DFT results

## scheelite-type LuVO4 [I41/a], (001) surface, 11.0 Å film
r2SCAN results
surface ionization potential: 7.75 eV

## MgH2(1 0 1) surface [I4_1/amd, no. 141]
r2SCAN results
surface ionization potential: 5.90 eV